Simulation summary

compound  space group  system  theory  remark  result
β-gallium oxide  #12  substitutional nitrogen impurity at the oxygen site next to a substitutional tin impurity at the gallium site  DFT-HSE06  shallow levels aren't counted  highest stable charge state 2 e; lower limit of the stable charge-state range 0 e
ScNi4Cu  #216  -  DFT (LDA)  -  density of states within about 0.2 eV of the Fermi energy 1.032 states/eV per atom
Ba4Au2AsP  #10  -  PET-MAD-S 1.6+D3(BJ) (machine-learned potential)  -  lowest q = 0 optical phonon frequency ν_opt (minus sign if imaginary) 26.72 cm-1
La4Al2S  #12  -  DFT-r2SCAN  -  product of resistivity and electron mean free path along the least favourable axis 38.3 ×10⁻¹⁶ Ω m²; degree of spin polarization of the current -13 %
Li3CoGa3O8  R-3m  -  r²SCAN+U  -  principal component of the electric field gradient at the lithium site 0.041 ×10²¹ V/m²; Li quadrupolar asymmetry parameter η_Q 0.20; size of the Li NMR quadrupolar coupling C_Q 0.040 MHz; maximum lithium nuclear quadrupole resonance (NQR) frequency 0.020 MHz; principal component of the electric field gradient at the cobalt site 14.9 ×10²¹ V/m²; Co quadrupolar asymmetry parameter η_Q 0.00
C7H3OClF2  #2  -  r²SCAN+rVV10  -  E(VB) − E(VB−1) 0.46 eV
CeAc3O6  #148  -  r²SCAN+U  -  principal component of the electric field gradient at the actinium site -30.6 ×10²¹ V/m²; Ac quadrupolar asymmetry parameter η_Q 0.36
BiO(IO3)  Pca21  Pb on Bi's site  r²SCAN+rVV10 with HSE06 band edges  further charges may be stable  (+/-) charge transition level above the VBM 1.16 eV; (+/-) charge transition level below the CBM 2.39 eV
CsNa2BSeS2  #59  -  r²SCAN+rVV10  -  electron mass parallel to the a-axis 0.88 m_0; m_e* along c 2.9 m_0; electron effective mass along [010] 6.0 m_0
CsTcH2F8  #2  -  DFT-r2SCAN  -  Curie–Weiss temperature 0.78 K
Cs2CuSbCl6  #225  -  r²SCAN+rVV10  -  V/N 27.4 Å^3/atom
Y3PdAu2In3  #189  -  DFT-r2SCAN  -  formation energy per atom -0.91 eV atom⁻¹
HfPd2In  P4/mmm  -  MACE-MPA-0 (machine-learned potential)  -  formation energy per atom -0.66 eV atom⁻¹
Sr2ZnO2I2  #139  atomically thin sheet, 3L  rVV10  -  cleaving energy 0.33 J/m²
LaNbO4(110)/Rb2O(100) stack  -  -  r²SCAN+rVV10 with HSE06 band edges  -  valence-band edge of the film above that of the substrate -1.49 eV; conduction-band edge of the film above that of the substrate 1.02 eV
BaRh2Zn3  #191  -  DFT-r2SCAN  -  unscreened free-electron (Drude) plasma energy 3.13 eV; lowest bare plasma energy over all polarisations 2.85 eV; lowest-energy plasmon 9.95 eV; plasmonic FOM (−Re ε/Im ε) at 633 nm 0.06; fraction of incident sunlight absorbed by an opaque specimen 47 %; daylight transmission at 10 nm thickness 34 %